DFT (LDA) run on Sn2S3Te (P3m1) finished: atomic volume = 23.5 Å^3/atom
DFT-r2SCAN run on Hf3Zn7Al2 (R-3m, no. 166) finished: atomic volume = 15.8 Å^3/atom
r²SCAN+rVV10 run on RbFePuSe3 (P21/m, no. 11) finished: atomic volume = 29.9 Å^3/atom
DFT-r2SCAN run on NaAgCl3 (R-3c, no. 167) finished: atomic volume = 23.6 Å^3/atom
SevenNet-0 (machine-learned potential) run on BaLu2PdO5 (P4/mbm, no. 127) finished: atomic volume = 13.6 Å^3/atom
DFT-r2SCAN run on Zn8Ga2Al (C2/m) finished: atomic volume = 15.5 Å^3/atom
DFT-r2SCAN run on CoNb4C2S4 (P2/m) finished: atomic volume = 14.7 Å^3/atom
r²SCAN+U run on Li2PbMnF6 (R3, no. 146) finished: atomic volume = 11.8 Å^3/atom
DFT-r2SCAN run on MgCu9Sb2 (R-3m, no. 166) finished: atomic volume = 14.6 Å^3/atom
DFT-r2SCAN run on Li6BiP (R-3m, no. 166) finished: atomic volume = 16.0 Å^3/atom
DFT-r2SCAN run on CuInSn2O6 (R3, no. 146), +2% uniaxial strain along [11-20] finished: atomic volume = 12.5 Å^3/atom
DFT-r2SCAN run on Dy3Sc2Te7 (C2/m, no. 12) finished: atomic volume = 30.2 Å^3/atom